First-principles data

crystal & symmetry & method & result \\
\hline
IrCo4Al5 & Cmmm, #65 & r2SCAN & conventional cell volume (20 atoms) 235.4 Å³; volume per atom 11.77 Å³ \\
B2CTe & I-42d, #122 & LDA & cell volume V 176.3 Å³; number of formula units Z 4; volume per atom 11.02 Å³ \\
Bi2Se2Te & I4/mmm, #139 & SG4 & volume of the conventional unit cell (Z = 2) 289.5 Å³ \\
Rh2NiSb & I4/mmm, #139 & r2SCAN & cell volume (Z = 2) 115.3 Å³ \\
ZrMoSi2 & Pmm2, #25 & PBEsol & cell volume V (4 atoms) 64.46 Å³ \\
MgI2 & R-3m & PET-MAD-S 1.6+D3(BJ) (machine-learned potential) & volume of the unit cell (hexagonal axes, 9 atoms) 305.1 Å³ \\
Na6SnO5 & I4mm & r2SCAN & unit cell volume (24 atoms) 313.2 Å³ \\
face-centered cubic Pt & - & PET-OMAD-S (machine-learned potential) & cell volume (4 atoms) 59.99 Å³ \\